When HfGaBeN3 (space group Cc) is calculated with r²SCAN, the bulk modulus B is 163 GPa. When AlIrSi6 (space group R-3) is calculated with r²SCAN, the bulk modulus B is 136 GPa. We ran r2SCAN+U on NiKO2 (space group P-1) and found that its bulk modulus B is 57 GPa. When Sn2AuPdCu2 (space group I4mm) ((1+1) SL) is calculated with PBEsol, the bulk modulus B is 123 GPa. When zinc-blende ZnSe (space group F-43m) is calculated with Stillinger-Weber (force field), the bulk modulus B is 63 GPa. Experiment gives it a bulk modulus of 64.57 GPa. We ran r²SCAN on CoLaN3 (space group P-1) and found that its bulk modulus B is 74 GPa. When Ti2Sb (space group P63/mmc) is calculated with MACE-MPA-0 (machine-learned potential), the bulk modulus B is 128 GPa. When Al2In5N3As4 (space group R3m) is calculated with PET-OMAD-S (machine-learned potential), the bulk modulus B is 77 GPa. When Fe4LuBaO7 (space group P21) is calculated with r2SCAN+U, the bulk modulus B is 120 GPa. We ran r2SCAN+rVV10 on Bi2MnTe4 (space group R-3m) and found that its bulk modulus B is 33 GPa. We ran r²SCAN on InPd (space group P213) and found that its bulk modulus B is 124 GPa. When MgAgSb (space group F-43m) is calculated with r²SCAN, the bulk modulus B is 54 GPa. We ran r²SCAN on CrRu2Sb (space group Fm-3m) and found that its bulk modulus B is 216 GPa. When LaNiRh (space group Imma) is calculated with r²SCAN, the bulk modulus B is 129 GPa. When GaV2Ta (space group P4/mmm) is calculated with r²SCAN, the bulk modulus B is 143 GPa. When tau-boride Ni21Sc2B6 is calculated with r²SCAN, the bulk modulus B is 230 GPa. When LaPt (space group Cmcm) is calculated with r²SCAN, the bulk modulus B is 90 GPa. We ran r2SCAN+rVV10 on Al2HgSiAs4 (space group I-4) and found that its bulk modulus B is 75 GPa. When NiRh2In3 (space group P-3m1) is calculated with r²SCAN, the bulk modulus B is 158 GPa. We ran r²SCAN on Mo3V8Ti (space group P3m1) and found that its bulk modulus B is 209 GPa. We ran SevenNet-l3i5 (machine-learned potential) on Zr3CN (space group R-3) and found that its bulk modulus B is 182 GPa. When Al2K2SeS3 (space group P1) is calculated with PET-OMat-S (machine-learned potential), the bulk modulus B is 15 GPa. When W2Hf (space group P63/mmc) is calculated with PBEsol, the bulk modulus B is 234 GPa. When VAg2Se4 (space group P-42m) is calculated with r2SCAN+rVV10, the bulk modulus B is 22 GPa.